Crystal & Symmetry & Case & Method & Remark & Result \\
\hline
La$_2$AsTe & R$\bar{3}$m, no. 166 & under biaxial strain of -1% in the (11$\bar{2}$0) plane & HSE06 hybrid DFT & - & lowest zone-centre optic mode frequency (negative when imaginary) 99.93 1/cm \\
SrCa2Ga2 & I4/mmm & - & DFT (PBEsol) & - & lowest zone-centre optic mode frequency (negative when imaginary) 72.53 1/cm \\
SrGaN & P4/nmm, no. 129 & -3% strain along [100], no Poisson relaxation & MACE-MPA-0 (machine-learned potential) & - & lowest zone-centre optic mode frequency (negative when imaginary) 62.77 1/cm \\
Cd$_4$ZnGa & P4/mmm, no. 123 & - & HSE06 hybrid DFT & - & lowest zone-centre optic mode frequency (negative when imaginary) 17.60 1/cm \\
MgScCu2 & P4/mmm & - & PET-OMat-S (machine-learned potential) & - & lowest zone-centre optic mode frequency (negative when imaginary) 114.5 1/cm \\
Co$_2$Cu$_2$Al & I4/mmm, no. 139 & - & PET-OMat-S (machine-learned potential) & - & lowest zone-centre optic mode frequency (negative when imaginary) 163.2 1/cm \\
ZrW$_2$Mo$_5$ & I4/mmm, no. 139 & - & HSE06 hybrid DFT & - & lowest zone-centre optic mode frequency (negative when imaginary) 121.8 1/cm \\
TiNbZn$_2$ & P4/mmm, no. 123 & - & PET-OMAD-S (machine-learned potential) & - & lowest zone-centre optic mode frequency (negative when imaginary) 150.3 1/cm \\
FrRbK2OBr2 & I4mm & - & DFT (PBEsol) & - & lowest zone-centre optic mode frequency (negative when imaginary) 33.05 1/cm \\
La$_3$LuO$_6$ & P3m1, no. 156 & uniaxial strain ∥ [0001]: +3.6% & r2SCAN+D3(BJ) & - & lowest zone-centre optic mode frequency (negative when imaginary) 53.84 1/cm; ε$_∞$ (isotropic average) 4.385; polarization-averaged long-wavelength refractive index 2.094; signed birefringence (n$_ε$ − n$_ω$) -0.050 \\
Zr$_4$PdPt & P4/mmm, no. 123 & - & EAM (force field) & - & lowest zone-centre optic mode frequency (negative when imaginary) 67.15 1/cm \\
HfPtS$_4$ & P$\bar{3}$m1, no. 164 & under biaxial strain of -1% in the (0001) plane & optB88-vdW & - & lowest zone-centre optic mode frequency (negative when imaginary) 20.18 1/cm \\
YNiGe & P63/mmc & - & DFT (PBEsol) & - & lowest zone-centre optic mode frequency (negative when imaginary) 66.23 1/cm \\
2H-WSe2 & P63/mmc & +3% shear strain between [11-20] and [0001] & PET-OMAD-S+D3(BJ) (machine-learned potential) & - & lowest zone-centre optic mode frequency (negative when imaginary) 26.56 1/cm \\
YPd$_2$Al & P6$_3$/mmc, no. 194 & under 9 GPa pressure & DFT (PBEsol) & - & lowest zone-centre optic mode frequency (negative when imaginary) 84.65 1/cm \\
AgCu$_2$SbS$_4$ & I$\bar{4}$2m, no. 121 & - & SevenNet-l3i5 (machine-learned potential) & - & lowest zone-centre optic mode frequency (negative when imaginary) 38.48 1/cm \\
2H-YCuO$_2$ & P6$_3$/mmc, no. 194 & under +3.6% shear between [11$\bar{2}$0] and [1$\bar{1}$00] & r2SCAN meta-GGA & - & lowest zone-centre optic mode frequency (negative when imaginary) 38.25 1/cm; ε$_∞$ (isotropic average) 4.641; polarization-averaged long-wavelength refractive index 2.154 \\
AuGeAs2 & C2/m & +0.75% biaxial strain in the (010) plane & HSE06 hybrid DFT & - & lowest zone-centre optic mode frequency (negative when imaginary) -54.78 1/cm \\
Au$_3$In & Pmmn, no. 59 & under 6 GPa pressure & DFT (PBEsol) & - & lowest zone-centre optic mode frequency (negative when imaginary) 50.92 1/cm \\
MgNb2O6 & C2/m & on the lattice of MgV2O6 & r2SCAN meta-GGA & - & lowest zone-centre optic mode frequency (negative when imaginary) 113.0 1/cm \\
ZrVI$_6$ & P$\bar{3}$1m, no. 162 & - & r2SCAN+D3(BJ) & not the ground state & lowest zone-centre optic mode frequency (negative when imaginary) 37.91 1/cm \\
copper metaborate & #15 & - & PET-OMat-S (machine-learned potential) & not the ground state & lowest zone-centre optic mode frequency (negative when imaginary) 126.4 1/cm \\
BaBi$_2$O$_4$ & C2/m, no. 12 & under biaxial strain of -1.2% in the (100) plane & rVV10 & - & lowest zone-centre optic mode frequency (negative when imaginary) 39.87 1/cm \\
Fr2AgGaF6 & Fm-3m & +0.75% biaxial strain in the (111) plane & PET-MAD-S 1.6 (machine-learned potential) & - & lowest zone-centre optic mode frequency (negative when imaginary) 62.92 1/cm \\
Na$_3$Ba$_2$CaP$_2$As & Amm2, no. 38 & - & DFT (PBEsol) & - & lowest zone-centre optic mode frequency (negative when imaginary) 68.62 1/cm \\
Sr$_2$Zn$_2$In$_2$Al$_3$Ga & C2, no. 5 & cell parameters taken from Sr$_2$Zn$_2$In$_2$Cd$_3$Ga & PET-OMat-S (machine-learned potential) & - & lowest zone-centre optic mode frequency (negative when imaginary) 50.26 1/cm \\
TaAlCu$_4$ & F$\bar{4}$3m, no. 216 & - & PET-OMat-S (machine-learned potential) & - & lowest zone-centre optic mode frequency (negative when imaginary) 63.93 1/cm \\
Ti$_2$Au$_3$ & C2/m, no. 12 & - & HSE06 hybrid DFT & doubtful & lowest zone-centre optic mode frequency (negative when imaginary) 82.12 1/cm \\
CsLuS$_2$ & R$\bar{3}$m, no. 166 & - & SevenNet-0+D3(BJ) (machine-learned potential) & - & lowest zone-centre optic mode frequency (negative when imaginary) 54.85 1/cm \\
RbAgS & P4/nmm, no. 129 & - & DFT (PBEsol) & - & lowest zone-centre optic mode frequency (negative when imaginary) 56.29 1/cm \\
RbCl$_2$F & P4/mmm, no. 123 & - & r2SCAN meta-GGA & - & lowest zone-centre optic mode frequency (negative when imaginary) 56.89 1/cm \\
K$_2$CdSiS$_3$Te & Cm, no. 8 & - & DFT (PBEsol) & - & lowest zone-centre optic mode frequency (negative when imaginary) 41.95 1/cm; ε$_∞$ (isotropic average) 4.878; polarization-averaged long-wavelength refractive index 2.209 \\